Q: What does r²SCAN + spin-orbit coupling give for hole transport in La1 Mg3 Sb3 in No. 148 (remark: The undoped crystal's own electrons and holes change the coefficient by 10 μV/K or more up to 10¹⁸ per cm³ at 900 K, and the second set's often at heavier doping and lower temperature too. Those values hang on the gap, and on giving electrons and holes the same relaxation time. r2SCAN usually makes a gap too narrow. HSE06 gives these bands a gap of 0.97 eV)?
A: The highest power factor normalised by the relaxation time at 300 K with a Seebeck coefficient of magnitude no less than 100 microvolts per K is 3.1 ×10¹⁰ W/(m K² s).

Q: What does r²SCAN + spin-orbit coupling give for CB electrons in ordered MgTe₀.₈S₀.₂ in No. 119?
A: The highest power factor normalised by the relaxation time at 300 K with a Seebeck coefficient of magnitude no less than 100 microvolts per K is 2.0 ×10¹⁰ W/(m K² s), the highest power factor normalised by the relaxation time at 600 K with a Seebeck coefficient of magnitude no less than 100 microvolts per K is 5.2 ×10¹⁰ W/(m K² s) and the highest power factor normalised by the relaxation time at 900 K with a Seebeck coefficient of magnitude no less than 100 microvolts per K is 13 ×10¹⁰ W/(m K² s).

Task: estimate the r²SCAN + spin-orbit coupling result for hole transport in Hf1 S3 Sn1 in No. 62 (remark: The undoped crystal's own electrons and holes change the coefficient by 10 μV/K or more up to 10¹⁸ per cm³ at 900 K, and the second set's often at heavier doping and lower temperature too. Those values hang on the gap, and on giving electrons and holes the same relaxation time. r2SCAN usually makes a gap too narrow. HSE06 gives these bands a gap of 1.67 eV).
Answer: peak τ-scaled power factor σS²/τ at 300 K 5.5 ×10¹⁰ W/(m K² s), peak τ-scaled power factor σS²/τ at 600 K 12 ×10¹⁰ W/(m K² s) and peak τ-scaled power factor σS²/τ at 900 K 17 ×10¹⁰ W/(m K² s)

Task: estimate the r²SCAN + spin-orbit coupling result for hole transport in Ba2 O10 P2 U1 in No. 2 (remark: The holes are so heavy that they may hop rather than move in bands, which the calculation assumes).
Answer: peak τ-scaled power factor σS²/τ at 300 K 1.4 ×10¹⁰ W/(m K² s) and peak τ-scaled power factor σS²/τ at 600 K 1.1 ×10¹⁰ W/(m K² s)

Q: What does r²SCAN + spin-orbit coupling give for hole transport in Bi1 N1 Sr4 Te1 in No. 107 (remark: The undoped crystal's own electrons and holes change the coefficient by 10 μV/K or more up to 10¹⁸ per cm³ at 900 K, and the second set's often at heavier doping and lower temperature too. Those values hang on the gap, and on giving electrons and holes the same relaxation time. r2SCAN usually makes a gap too narrow. HSE06 gives these bands a gap of 0.94 eV)?
A: The highest power factor normalised by the relaxation time at 300 K with a Seebeck coefficient of magnitude no less than 100 microvolts per K is 3.4 ×10¹⁰ W/(m K² s) and the highest power factor normalised by the relaxation time at 600 K with a Seebeck coefficient of magnitude no less than 100 microvolts per K is 12 ×10¹⁰ W/(m K² s).

Q: What does r²SCAN + spin-orbit coupling give for electrons in ZrPtGe in Pnma (remark: The undoped crystal's own electrons and holes change the coefficient by 10 μV/K or more up to 10²⁰ per cm³ at 300 K, up to 10²⁰ at 600 K and up to 10²¹ at 900 K, and the second set's often at heavier doping and lower temperature too. Those values hang on the overlap, and on giving electrons and holes the same relaxation time. HSE06 gives these bands no gap)?
A: The peak τ-scaled power factor σS²/τ at 300 K is 3.7 ×10¹⁰ W/(m K² s), the peak τ-scaled power factor σS²/τ at 600 K is 14 ×10¹⁰ W/(m K² s) and the peak τ-scaled power factor σS²/τ at 900 K is 21 ×10¹⁰ W/(m K² s).

Task: estimate the HSE06 + spin-orbit coupling result for electrons in LiSrSb in Pnma.
Answer: highest power factor normalised by the relaxation time at 300 K with a Seebeck coefficient of magnitude no less than 100 microvolts per K 7.7 ×10¹⁰ W/(m K² s)

Q: What does HSE06 + spin-orbit coupling give for electrons in Cu2InBS4 in I-4?
A: The peak τ-scaled power factor σS²/τ at 300 K is 2.9 ×10¹⁰ W/(m K² s), the peak τ-scaled power factor σS²/τ at 600 K is 9.3 ×10¹⁰ W/(m K² s) and the peak τ-scaled power factor σS²/τ at 900 K is 17 ×10¹⁰ W/(m K² s).

Task: estimate the r²SCAN + spin-orbit coupling result for electrons in cristobalite-type BPO4 in I-4.
Answer: peak τ-scaled power factor σS²/τ at 300 K 3.1 ×10¹⁰ W/(m K² s), peak τ-scaled power factor σS²/τ at 600 K 8.6 ×10¹⁰ W/(m K² s) and peak τ-scaled power factor σS²/τ at 900 K 15 ×10¹⁰ W/(m K² s)

Q: What does r²SCAN + spin-orbit coupling give for hole transport in La1 O1 Sb1 Zn1 in No. 129 (remark: The undoped crystal's own electrons and holes change the coefficient by 10 μV/K or more up to 10¹⁹ per cm³ at 300 K, up to 10²⁰ at 600 K and up to 10²⁰ at 900 K, and the second set's often at heavier doping and lower temperature too. Those values, of which some even have their sign reversed, hang on the gap, and on giving electrons and holes the same relaxation time. r2SCAN can close a real gap. HSE06 gives these bands a gap of 0.36 eV)?
A: The highest power factor normalised by the relaxation time at 300 K with a Seebeck coefficient of magnitude no less than 100 microvolts per K is 4.7 ×10¹⁰ W/(m K² s) and the highest power factor normalised by the relaxation time at 600 K with a Seebeck coefficient of magnitude no less than 100 microvolts per K is 24 ×10¹⁰ W/(m K² s).

Q: What does r²SCAN + spin-orbit coupling give for hole transport in Cl2 O5 Sb4 in No. 14?
A: The highest power factor normalised by the relaxation time at 300 K with a Seebeck coefficient of magnitude no less than 100 microvolts per K is 3.2 ×10¹⁰ W/(m K² s).

Q: What does HSE06 + spin-orbit coupling give for holes in AgMnO4 in P21/c?
A: The peak τ-scaled power factor σS²/τ at 300 K is 11 ×10¹⁰ W/(m K² s), the peak τ-scaled power factor σS²/τ at 600 K is 19 ×10¹⁰ W/(m K² s) and the peak τ-scaled power factor σS²/τ at 900 K is 22 ×10¹⁰ W/(m K² s).

Q: What does HSE06 + spin-orbit coupling give for hole transport in Ba1 O6 Pd1 Se2 in No. 15?
A: The peak τ-scaled power factor σS²/τ at 300 K is 4.7 ×10¹⁰ W/(m K² s), the peak τ-scaled power factor σS²/τ at 600 K is 11 ×10¹⁰ W/(m K² s) and the peak τ-scaled power factor σS²/τ at 900 K is 15 ×10¹⁰ W/(m K² s).

Q: What does r²SCAN + spin-orbit coupling give for hole transport in Ba2 O9 Sr1 Ti3 in No. 35?
A: The peak τ-scaled power factor σS²/τ at 300 K is 14 ×10¹⁰ W/(m K² s), the peak τ-scaled power factor σS²/τ at 600 K is 31 ×10¹⁰ W/(m K² s) and the peak τ-scaled power factor σS²/τ at 900 K is 53 ×10¹⁰ W/(m K² s).

Task: estimate the HSE06 + spin-orbit coupling result for electrons in Sr2InGaS5 in Cmc21.
Answer: peak τ-scaled power factor σS²/τ at 300 K 6.4 ×10¹⁰ W/(m K² s), peak τ-scaled power factor σS²/τ at 600 K 18 ×10¹⁰ W/(m K² s) and peak τ-scaled power factor σS²/τ at 900 K 32 ×10¹⁰ W/(m K² s)

Q: What does HSE06 + spin-orbit coupling give for hole transport in pyrochlore Y₂Pt₂O₇ (remark: The holes are so heavy that they may hop rather than move in bands, which the calculation assumes)?
A: The peak τ-scaled power factor σS²/τ at 300 K is 13 ×10¹⁰ W/(m K² s), the peak τ-scaled power factor σS²/τ at 600 K is 18 ×10¹⁰ W/(m K² s) and the peak τ-scaled power factor σS²/τ at 900 K is 20 ×10¹⁰ W/(m K² s).